DFT results

Formula & Symmetry & Functional & Remark & Result \\
\hline
LaMn2GeSi & I4mm & r2SCAN meta-GGA & doubtful & unit-cell volume 194.6 Å³; number of formula units Z 2 \\
Pd2Ni2GeSi & P-6, no. 174 & SevenNet-l3i5 (machine-learned potential) & - & unit-cell volume 238.7 Å³; number of atoms in the cell 18; volume per atom 13.26 Å³ \\
Sn3SSe5 & Cm, no. 8 & r2SCAN+rVV10 & - & unit-cell volume 466.0 Å³; number of atoms in the cell 18 \\
TiRuRhIn & F-43m, no. 216 & HSE06 hybrid DFT & - & unit-cell volume (Z = 4) 243.0 Å³ \\
Th6PtC4 & Cmcm, no. 63 & r2SCAN+rVV10 & - & unit-cell volume (Z = 4) 932.8 Å³ \\
NaSrCa2Nb4O12 & Pmmn & r2SCAN meta-GGA & - & unit-cell volume 494.4 Å³; number of formula units Z 2 \\
Zr2S & P63/mmc & HSE06 hybrid DFT & - & unit-cell volume (6 atoms) 120.8 Å³ \\
LuMn2C2 & Fddd, no. 70 & r2SCAN+rVV10 & - & unit-cell volume 437.8 Å³; number of atoms in the cell 40 \\
NbAg & Pm-3m, no. 221 & DFT (PBE) & - & unit-cell volume (Z = 1) 36.26 Å³; volume per atom 18.13 Å³ \\
Pt5Au & Cmmm & HSE06 hybrid DFT & - & unit-cell volume 186.1 Å³; number of atoms in the cell 12 \\
CuAlSeS & Pm & r2SCAN meta-GGA & - & unit-cell volume 200.3 Å³; number of atoms in the cell 8 \\
HgSiN2 & P-6m2 & DFT-LDA & - & unit-cell volume 54.49 Å³; number of formula units Z 1 \\
CoPtO3 & R-3, no. 148 & r2SCAN+U & - & unit-cell volume (hexagonal axes, 30 atoms) 324.3 Å³ \\
FeGaGe2 & P-3m1, no. 164 & r2SCAN meta-GGA & - & unit-cell volume (Z = 8) 596.5 Å³ \\
Ru3As7P5 & P1, no. 1 & PET-MAD-S 1.6 (machine-learned potential) & - & unit-cell volume 266.5 Å³; number of atoms in the cell 15 \\
Cd3HgZn2Te6 & P3m1, no. 156 & optB88-vdW & - & unit-cell volume 410.5 Å³; number of atoms in the cell 12; volume per atom 34.21 Å³ \\